Ti5InBi2 [I4/mcm]
functional: r²SCAN
formation energy: -0.23 eV per atom

Na5AgAs2 [R-3m]
functional: r²SCAN
formation energy: -0.50 eV per atom

ZnZr2WO8 [I-42m]
functional: GGA-PBEsol
formation energy: -2.62 eV per atom

Pb3GeO8 [P-4m2]
functional: r²SCAN
formation energy: -1.03 eV per atom

TaAs₂S₂ [R3̄m]
functional: r2SCAN+rVV10
formation energy: -0.69 eV per atom

Mo₃Pd [Pm3̄n]
functional: TM
formation energy: 0.09 eV per atom

W₃Ta [R3̄m]
functional: PET-OMat-S (machine-learned potential)
formation energy: -0.08 eV per atom

CsPa₃O₂N₄ [P4/mmm]
functional: r2SCAN+rVV10
formation energy: -2.22 eV per atom

C₁₄H₁₆B₂FeO₄ [C2/m]
functional: r2SCAN+rVV10
formation energy: -0.33 eV per atom

Zr₃MoC₄ [R3̄m]
functional: PET-MAD-S 1.6 (machine-learned potential)
formation energy: -0.78 eV per atom

Mg₂RuAl [P6₃/mmc]
functional: r²SCAN
formation energy: -0.23 eV per atom

Sr₂Pt₃Ga₄Sn [P4̄m2]
functional: r²SCAN
formation energy: -0.81 eV per atom